1. Bi2Te3-type diindium tritelluride: r2SCAN+rVV10 colour parameter L* 72, CIELAB red-green coordinate a* -2, CIELAB b* -7, chroma (C*<sub>ab</sub>) 7
2. BaRh<sub>2</sub>Si<sub>2</sub>Sr in P4mm: r2SCAN+rVV10 colour parameter L* 70, CIELAB red-green coordinate a* 1, CIELAB b* 11, chroma (C*<sub>ab</sub>) 11
3. In<sub>4</sub>PdSr in Cmcm: r2SCAN colour parameter L* 87, CIELAB red-green coordinate a* 1, CIELAB b* 4, chroma (C*<sub>ab</sub>) 4
4. Ca<sub>3</sub>Sn<sub>12</sub>Y in P4/mmm: r2SCAN colour parameter L* 92, CIELAB red-green coordinate a* -1, CIELAB b* 4, chroma (C*<sub>ab</sub>) 4
5. Ag<sub>5</sub>F<sub>4</sub>Se in I4/m: r2SCAN colour parameter L* 43, CIELAB red-green coordinate a* -1, CIELAB b* -1, chroma (C*<sub>ab</sub>) 2
6. Sr3Ni4Sn4 in Immm: r2SCAN colour parameter L* 76, CIELAB red-green coordinate a* -2, CIELAB b* 10, chroma (C*<sub>ab</sub>) 10
7. Ag<sub>3</sub>Ca<sub>2</sub>Mg in P-3m1: r2SCAN colour parameter L* 93, CIELAB red-green coordinate a* -1, CIELAB b* 8, chroma (C*<sub>ab</sub>) 8
8. Al<sub>9</sub>Pd<sub>2</sub>Sr in I4<sub>1</sub>/amd: r2SCAN colour parameter L* 86, CIELAB red-green coordinate a* 0.00, CIELAB b* 1, chroma (C*<sub>ab</sub>) 1
9. C2H12FeN10O6 in P-1: r2SCAN+rVV10 colour parameter L* 40, CIELAB red-green coordinate a* 1, CIELAB b* -14, chroma (C*<sub>ab</sub>) 14
10. HfN<sub>6</sub>Y<sub>5</sub> in C2/m: r2SCAN colour parameter L* 48, CIELAB red-green coordinate a* -8, CIELAB b* -15, chroma (C*<sub>ab</sub>) 17
11. NiRhW in Imm2: r2SCAN colour parameter L* 82, CIELAB red-green coordinate a* 1, CIELAB b* 1, chroma (C*<sub>ab</sub>) 1
12. Ge<sub>6</sub>Nb<sub>2</sub>Ta in C222: r2SCAN colour parameter L* 81, CIELAB red-green coordinate a* 0.00, CIELAB b* 1, chroma (C*<sub>ab</sub>) 1